Simulation summary

DFT-r2SCAN gives the (100) monoclinic AgAsSeS surface in Pm, No. 6 (Ag termination above Se) a WF of 4.0 eV. r2SCAN+D3(BJ) gives orthorhombic C$_5$H$_5$Br$_2$N in Pca2$_1$, No. 29 (at 4.5 GPa) (remark: without LO-TO splitting) a highest Γ-point phonon frequency of 3258 1/cm. PET-OMat-S (machine-learned potential) gives tetragonal InGa$_2$ in I4/mmm, No. 139 an average volume per atom of 22 Å3/atom. DFT-r2SCAN predicts that Ni4Pt3 in R3 has a Wulff shape elongation of 1, a flatness of the Wulff construction of 1.03, a mean surface energy of the equilibrium morphology of 1.84 J/m2 and an E$_{form}$ (5 nm NP) of 0.125 eV atom⁻¹. DFT-r2SCAN predicts that triclinic ZnTiSb$_2$O$_6$ in P1, No. 1 (remark: signs depend on the cell's orientation) has a Pockels coefficient r$_{11}$ of 12.3 pm/V, a Pockels coefficient r$_{51}$ of 11.9 pm/V, a Pockels coefficient r$_{21}$ of -11.1 pm/V, a Pockels coefficient r$_{22}$ of -7.84 pm/V, a Pockels coefficient r$_{61}$ of -5.47 pm/V and a Pockels coefficient r$_{13}$ of 4.32 pm/V. HSE06 with r2SCAN's spin-orbit shift predicts that a vertical MgI$_2$/SbI$_3$ heterostructure of monolayers has a theoretical energy gap of SbI$_3$ of 2.42 eV and a theoretical energy gap of MgI$_2$ of 4.25 eV. r2SCAN+rVV10, with independent particles gives tetragonal In$_2$SbTe in P4/mmm, No. 123 an optical constant k of the film at 193 nm of 2.03, a n (film, λ = 193 nm) of 1.12 and a thickness for OD 3 at 193 nm of 55 nm. DFT-PBEsol predicts that rhombohedral CaSrSTe in R3m, No. 160 has a lowest Γ-point phonon frequency excluding acoustic modes (imaginary reported as negative) of 105.5 1/cm, an ε$_∞$ (isotropic average) of 5.991, an isotropically averaged refractive index n(λ → ∞) of 2.448 and a double refraction (n$_e$ − n$_o$) of -0.035. r2SCAN+U gives tetragonal GdNpO$_4$ in P4/mmm, No. 123 a magnetic moment per atom of 1.5 μ_B/atom. DFT-r2SCAN gives monoclinic NaBa$_2$Cu$_3$S$_5$ in C2/m, No. 12 a modulus of rigidity of 24.8 GPa, an elastic modulus of 64.4 GPa, a Poisson ratio (ν) of 0.30, a mass density of 4.59 g cm⁻³, an inverse volume compressibility of 53.1 GPa and a universal anisotropy index A^U of 0.53. r2SCAN + SOC predicts that p-type carriers in orthorhombic AgHgSBr in Pmma, No. 51 has a maximum power factor divided by relaxation time at 300 K of 19 ×10¹⁰ W/(m K² s), a maximum power factor divided by relaxation time at 600 K of 28 ×10¹⁰ W/(m K² s) and a maximum power factor divided by relaxation time at 900 K of 31 ×10¹⁰ W/(m K² s). r2SCAN+rVV10 with independent particles and HSE06's gap, where absorption reaches 1 per μm gives orthorhombic BaAg$_2$SiS$_4$ in I222, No. 23 (gap: HSE06, wavelength: 589, thickness: 500) (remark: by direct transitions alone, 1.30 eV above the indirect gap) an absorption onset (α = 1 μm⁻¹) of 3.24 eV.